Calculated properties

At the r²SCAN+rVV10 level, (BrOF2)(PF6) [Pna2_1] shows a density of 3.21 g/cm³, an energy above competing phases of 18 meV/atom and a cohesive energy of 3.24 eV/atom. According to r²SCAN+U, Ga4V2O9 [P-3c1] has a density of 5.89 g/cm³ and an energy above competing phases of 41 meV/atom. At the r2SCAN level, Nb6RhGa [Pm-3] shows a density of 8.864 g/cm³, a mean distance to the nearest neighbour of 2.620 Å, a lattice constant a of 5.152 Å and a mean distance from the Rh site to its 12 nearest neighbours of 2.871 Å. At the r2SCAN level, Na5LiAl2F12 [R-3] shows a density of 3.01 g/cm³ and a cohesive energy of 4.64 eV/atom. At the r²SCAN+rVV10 level, amorphous ZrO2–SiO2–Ta2O5 (49.4 mol% ZrO2, 35.6 mol% SiO2, 14.9 mol% Ta2O5) (remark: a learned potential made the glass) shows a density of 5.196 g/cm³, a Young's modulus of 97.864 GPa, a mean coordination of the cations of 5.435, a mean bond length of 1.968 Å and a formation energy of -3.241 eV/atom. According to r²SCAN+rVV10, Cu2ZnSiTe2S2 [C2] has a density of 5.15 g/cm³, an energy above competing phases of 75 meV/atom and a cohesive energy of 3.60 eV/atom. At the a learned potential level, amorphous Si94Y6 oxynitride with 37% N shows a density of 2.789 g/cm³, a number density of 78.319 atoms/nm³ and a mean coordination of the cations of 4.119. At the a learned potential level, amorphous Ga7Sb9Te25.2Se58.8 (at.%) shows a density of 4.971 g/cm³ and a number density of 31.701 atoms/nm³. At the r2SCAN level, SrMg6InGa [P4mm] shows a density of 3.132 g/cm³, a mean distance to the nearest neighbour of 2.963 Å, a lattice constant a of 4.612 Å, a lattice constant c of 10.42 Å, a mean distance from Ga to its 5 nearest neighbours of 2.749 Å and a mean distance from In to its 5 nearest neighbours of 2.881 Å. According to r²SCANh, Ba24RhSn7O40 [I-4] has a density of 5.93 g/cm³ and an energy above competing phases of 102 meV/atom. At the r2SCAN level, FeAgAl2 [P4/nmm] shows a density of 6.55 g/cm³, an energy above competing phases of 14 meV/atom, a cohesive energy of 3.86 eV/atom and a states at Fermi level of 0.20 per eV per atom. At the a learned potential level, amorphous Si0.49La0.46Y0.05O1.12N0.42 shows a density of 4.780 g/cm³, a number density of 68.980 atoms/nm³ and a mean coordination of the cations of 5.594. According to r2SCAN, MoTiAl2 [P4/mmm] has a density of 5.338 g/cm³, a mean distance to the nearest neighbour of 2.709 Å, a lattice constant a of 3.831 Å, a lattice constant c of 4.191 Å and a mean distance from the Ti site to its 12 nearest neighbours of 2.796 Å. According to r²SCAN+rVV10, KAl2GeAs [P-3m1] has a density of 3.32 g/cm³, an energy above competing phases of -20 meV/atom and a cohesive energy of 3.54 eV/atom. At the r2SCAN level, ScGaO3 [R-3] shows a density of 5.08 g/cm³, an energy above competing phases of 56 meV/atom and a cohesive energy of 5.99 eV/atom. At the r2SCAN level, Pd4GaAl3 [R3] shows a density of 8.28 g/cm³, an energy above competing phases of 2 meV/atom, a cohesive energy of 4.61 eV/atom and a states at Fermi level of 0.25 per eV per atom. According to r2SCAN, TiTaC2 [P4/mmm] has a density of 9.85 g/cm³, an energy above competing phases of -1 meV/atom, a cohesive energy of 7.87 eV/atom and a states at Fermi level of 0.29 per eV per atom. At the r2SCAN level, SiO2 [Ibam] shows a density of 2.42 g/cm³, an energy above competing phases of 19 meV/atom and a cohesive energy of 6.45 eV/atom. In the lab, SiO2 (amorphous, fused quartz) shows a density of 2200 kg/m³, or 2.2 g/cm³ (298 K). In the lab, SiO2 (α-quartz, P3121) shows a cohesive energy of 1857 kJ/mol (298 K, atomisation enthalpy at 25 °C). At the r2SCAN level, Ba2RhAu3In4 [P-4m2] shows a density of 9.24 g/cm³. According to r2SCAN, scheelite-type HfGeO4 has a density of 8.44 g/cm³, an energy above competing phases of -18 meV/atom and a cohesive energy of 6.43 eV/atom. At the r²SCAN+rVV10 level, BiInO3 [Pnma] shows a density of 9.08 g/cm³, an energy above competing phases of 23 meV/atom and a cohesive energy of 4.35 eV/atom. According to r²SCAN+rVV10, Mg3WN4 [Pmn2_1] has a density of 5.09 g/cm³, an energy above competing phases of -130 meV/atom and a cohesive energy of 5.23 eV/atom. According to r2SCAN, PrFeO4 [Cmc2_1] has a density of 6.24 g/cm³ and an energy above competing phases of 21 meV/atom. At the r²SCAN+rVV10 level, PbTi3O7 [P2_1/m] shows a density of 5.80 g/cm³, an energy above competing phases of -4 meV/atom and a cohesive energy of 6.47 eV/atom. In the lab, PbTi3O7 (P21/m) shows a density of 5790 kg/m³ (monoclinic).